formula, space group, method, result
AgInGeSe4, "I-4, #82", r2SCAN+rVV10, conventional cell volume (14 atoms) 363.4 Å³
In3Al2GaZn3O12, "Cm, #8", SevenNet-l3i5 (machine-learned potential), unit-cell volume 495.9 Å³; number of formula units Z 2
ZrWSe2Te2, "P-6m2, #187", r2SCAN+rVV10, unit cell volume (Z = 1) 147.4 Å³; volume per atom 24.56 Å³
α-quartz GeO2, P3121, DFT-PBEsol, cell volume V (9 atoms) 122.6 Å³
Mg2Zn3S4Te, R3m, DFT-r2SCAN, "unit-cell volume (hexagonal axes, 30 atoms) 676.4 Å³; volume per atom 22.55 Å³"
RbSc2Hf5N8, "R-3m, #166", DFT (LDA), "unit-cell volume (hexagonal axes, Z = 3) 576.5 Å³"
PdAg2Cu3Sn2, "Pm, #6", DFT-PBE, unit cell volume 132.2 Å³; number of atoms in the cell 8
In3GaP3Bi, "Cm, #8", MACE-MPA-0 (machine-learned potential), conventional cell volume 446.6 Å³; number of atoms in the cell 16
MgCdPbZnSe4, I-4, DFT-r2SCAN, unit-cell volume (Z = 2) 460.1 Å³
Ca2Ag3Ga, "R-3m, #166", r2SCAN+rVV10, "volume of the unit cell (hexagonal axes, 18 atoms) 378.6 Å³"
Bi4I3Br, "Cmc21, #36", r2SCAN+rVV10, cell volume V 1244 Å³; number of formula units Z 4
NaV3O7, "P1, #1", r2SCANh, unit cell volume 137.9 Å³; number of atoms in the cell 11
Sc2Ta4Al7, "R-3m, #166", DFT-r2SCAN, unit-cell volume (hexagonal axes) 664.2 Å³; number of atoms in the cell 39; volume per atom 17.03 Å³
YScTe4, "C2, #5", DFT-r2SCAN, unit cell volume (12 atoms) 351.5 Å³; volume per atom 29.29 Å³
Ti3MoRu2, "P4/mmm, #123", DFT-PBEsol, volume of the conventional unit cell (Z = 1) 87.00 Å³
CaSnS2, Imma, DFT-r2SCAN, unit-cell volume (32 atoms) 772.8 Å³
NbOBrI2, C2/m, r2SCAN+D3(BJ), volume of the unit cell (Z = 4) 588.1 Å³
CeNI, "P4/nmm, #129", rVV10, cell volume 150.7 Å³; number of formula units Z 2
TaSiC2, "P3m1, #156", AM05, unit-cell volume 144.8 Å³; number of formula units Z 3
Ga2SbCl, "P-6m2, #187", rev-vdW-DF2, conventional cell volume (Z = 2) 229.1 Å³; volume per atom 28.64 Å³
Sn3Ge2Pb, "I-4m2, #119", SevenNet-0 (machine-learned potential), cell volume V (Z = 2) 404.9 Å³
SrAgZn, P-62m, DFT-HSE06, unit cell volume (Z = 3) 232.1 Å³
In2Ga4PBi5, "P3m1, #156", WC, conventional cell volume (12 atoms) 384.9 Å³
NbPBr, P-6m2, PBE+D3(BJ), unit cell volume (6 atoms) 116.0 Å³; volume per atom 19.33 Å³